Computed values

Cs<sub>2</sub>CuAgC<sub>4</sub> (I4/mmm) | DFT-r2SCAN | cell volume (16 atoms) 469.4 Å³
SrPdTe (F-43m) | DFT-r2SCAN | conventional cell volume (Z = 4) 326.8 Å³ | volume per atom 27.24 Å³
LaTaO4 (Pna21) | DFT-r2SCAN | unit cell volume (Z = 8) 657.6 Å³
LiTlNbF<sub>6</sub> (P-31c) | DFT-r2SCAN | cell volume 302.2 Å³ | number of atoms in the cell 18
Pb<sub>4</sub>Sn<sub>3</sub>Te<sub>7</sub> (R3m) | DFT-PBEsol | cell volume (hexagonal axes, 42 atoms) 1363 Å³
Co<sub>2</sub>PtPdSi<sub>2</sub> (P-4m2) | DFT-r2SCAN | volume of the conventional unit cell 81.54 Å³ | number of atoms in the cell 6
SiGe3O8 (P3m1) | DFT (LDA) | conventional cell volume (12 atoms) 238.9 Å³
La<sub>6</sub>CoCl<sub>10</sub> (P-1) | r2SCAN+rVV10 | conventional cell volume 488.4 Å³ | number of atoms in the cell 17
LiNbO3 (C2/c) | DFT-r2SCAN | cell volume V 480.4 Å³ | number of atoms in the cell 40
Ta<sub>3</sub>VMo (C2/m) | DFT-r2SCAN | volume of the unit cell 335.0 Å³ | number of formula units Z 4
Cd<sub>4</sub>(NO<sub>3</sub>)F<sub>7</sub> (Pcca) | HSE06+D3 | unit cell volume (60 atoms) 754.2 Å³
CaMnPb (P4/nmm) | DFT-r2SCAN | unit cell volume 155.9 Å³ | number of atoms in the cell 6 | volume per atom 25.99 Å³